Simulation summary

Compound	Space group	Case	Functional	Remark	Result	experiment
cubic Y₂O₃	#206	Si substitutional on Y	HSE06	-	metastable transition level above valence band (+1/0) 4.95 eV; metastable transition level below conduction band (+1/0) 0.71 eV; metastable transition level above valence band (0/-1) 4.36 eV; metastable transition level below conduction band (0/-1) 1.30 eV	-
magnesium scandium boride (MgSc₂B₆)	#191	(10-10) surface plane, 4.7 Å film	HSEsol	-	calculated band gap 0.00 eV	-
Ta₃O₆N	#8	mobile electrons	r2SCAN + SOC	-	Seebeck coefficient at 300 K (doping 1e+18 per cm³) -510 μV/K; Seebeck coefficient at 300 K (doping 1e+19 per cm³) -314 μV/K; Seebeck coefficient at 300 K (doping 1e+20 per cm³) -137 μV/K	-
HgAg₂GeTe₂S₂	#5	-	r2SCAN+rVV10	-	volume 26.4 Å³/atom	-
copper silver bismuth oxide (Cu₃AgBi₂O₈)	#2	-	PBEsol+DMFT	-	largest lasting moment of a d shell in the paramagnet 0.439 μB; largest instantaneous moment of a d shell 0.865 μB; mass enhancement of the quasiparticles 2.374	-
aurostibite (AuSb₂)	-	-	r2SCAN+rVV10	-	density 9.73 g/cm³; energy above competing phases -48 meV/atom; cohesive energy 3.19 eV/atom; states at Fermi level 0.40 per eV per atom	density = 9.91 g/cm³ (aurostibite, calculated from X-ray cell)
amorphous Ca0.5Sn0.5O1.09N0.27 on GaN	-	-	r²SCAN	a learned potential made the glass	insulator density 4.593 g/cm³	-
thorium selenide (ThSe₃)	#11	-	r2SCAN + SOC	The undoped crystal's own electrons and holes change the coefficient by 10 μV/K or more up to 10¹⁸ per cm³ at 900 K, and the second set's often at heavier doping and lower temperature too. Those values hang on the gap, and on giving electrons and holes the same relaxation time. r2SCAN usually makes a gap too narrow. HSE06 gives these bands a gap of 2.04 eV	undoped Seebeck coefficient (best conducting, 900 K) -826 μV/K; undoped Seebeck coefficient (second, 900 K) 635 μV/K; undoped Seebeck coefficient (third, 900 K) 71 μV/K	-
Zr3O	P6322	at 300 K	r²SCAN	-	frequency below which heat is carried in 100 nm grains (50%) 102 cm-1; frequency below which heat is carried in 100 nm grains (90%) 165 cm-1	-
intermetallic Zr₃Mn₂	#15	-	r²SCAN	-	resistivity times mean free path along worst axis 24.8 ×10⁻¹⁶ Ω m²; spin polarisation of current 2 %	-
CsTe₄Se₂	#1	-	HSE06	-	calculated band gap 1.25 eV	-
SrGd2Co2O7	P21	-	HSE06	In HSE06's run a moment on Co fell from 1.56 to 0.14 μB. In many like cases that we examined, a state that kept its moment lay lower in HSE06, so this gap may be a higher state's, and far off	sizes of the largest moments within atomic spheres (Gd) 6.86 μB; sizes of the largest moments within atomic spheres (Co) 3.05 μB; sizes of the largest moments within atomic spheres (O) 0.12 μB	-
Li3BO3	P21/c	O vacancy, site 4e at 0.47 0.14 0.4	HSE06	-	transition level above valence band (-1/-2) 6.81 eV; transition level below conduction band (-1/-2) 0.46 eV	-
intermetallic NbIr	#123	-	PBEsol	-	lowest optical phonon at the zone centre (negative if imaginary) 151.9 cm⁻¹	-
L12 AgCu₃	#221	-	LDA	-	calculated band gap 0.00 eV	-
Y₃ONS₂	#12	mobile electrons	r2SCAN + SOC	-	Seebeck coefficient at 600 K (doping 1e+18 per cm³) -650 μV/K; Seebeck coefficient at 600 K (doping 1e+19 per cm³) -452 μV/K; Seebeck coefficient at 600 K (doping 1e+20 per cm³) -256 μV/K; Seebeck coefficient at 600 K (doping 1e+21 per cm³) -86 μV/K	-